First-principles data

[r2SCAN and r2SCAN+rVV10] chalcopyrite CdSnP₂ (I4̄2d, tetragonal) (remark: signs depend on the cell's orientation): bare electronic contribution to r63 = -4.66 pm/V, bare electronic contribution to r41 = -4.54 pm/V
[r2SCAN and r2SCAN+rVV10] sulvanite-type Cu₃NbTe₄ (remark: signs depend on the cell's orientation): bare electronic contribution to r41 = 1.60 pm/V
[r²SCAN] alpha-HfW₂O₈ (remark: signs depend on the cell's orientation): bare electronic contribution to r41 = 0.18 pm/V
[r²SCAN] ordered Hf₀.₂₅Zr₀.₇₅O₂ (P1, triclinic) (remark: signs depend on the cell's orientation): bare electronic contribution to r32 = 0.92 pm/V, bare electronic contribution to r22 = -1.51 pm/V, bare electronic contribution to r12 = 0.47 pm/V, bare electronic contribution to r43 = 0.91 pm/V, bare electronic contribution to r61 = 0.50 pm/V, bare electronic contribution to r33 = -0.03 pm/V